Calculated properties

At the r2SCAN with HSE06 band edges level, C on O's site in NaPO3 [P-1] (site 2i at 0.13 0.91 0.24) shows an emission bandwidth at 300 K for hole capture by a center of charge -1 of 0.81 eV.
According to r2SCAN with HSE06 band edges, a Li substitutional on Ca in calcium orthostannate [Imma] (reduced coordinates (0, 0.25, 0.61), position 4e) (remark: further charges may be stable) has a PL FWHM (300 K, electron capture, initial charge 0) of 0.65 eV.
At the r2SCAN with HSE06 band edges level, a Co substitutional on Ta in tantalum oxynitride [C2/m] (atomic position 4i: 0.19, 0, 0.8) shows a PL FWHM (300 K, electron capture, initial charge -1) of 0.51 eV.
At the r2SCAN+rVV10 with HSE06 band edges level, a Se substitutional on S in AsS2 [P2_1] (Wyckoff site 2a, x = 0.4, y = 0.82, z = 0.25) shows an emission bandwidth at 300 K for hole capture by a center of charge -2 of 0.42 eV.
At the r2SCAN+rVV10 with HSE06 band edges level, a Si-on-Se antisite defect in Ba2SiSe4 [P2_1/m] (reduced coordinates (0.59, 0.25, 0.36), position 2e) shows an emission bandwidth at 300 K for hole capture by a center of charge -1 of 0.37 eV.
At the DD-RSH-CAM level, a H substitutional on O in cubic scandium oxide shows an emission bandwidth at 300 K for hole capture by a center of charge 0 of 0.69 eV.
According to r2SCAN with HSE06 band edges, a Si substitutional on Al in CuAlTeSe [Cc] has an emission bandwidth at 300 K for hole capture by a center of charge 0 of 0.31 eV.
According to r2SCAN with HSE06 band edges, a H interstitial defect in Cu3PSe3S [Cm] has an emission bandwidth at 300 K for hole capture by a center of charge 0 of 0.29 eV.
At the r2SCAN+rVV10 with HSE06 band edges level, Cs vacancy in Cs2LiScCl6 [R-3m] (site 6c at 0 0 0.29) (remark: further charges may be stable) shows a PL FWHM (300 K, electron capture, initial charge 0) of 0.75 eV.
According to r2SCAN+rVV10 with HSE06 band edges, a vanadium substitutional on Cd in Cd3BeSe4 [P-43m] has an emission bandwidth at 300 K for hole capture by a center of charge 0 of 0.37 eV.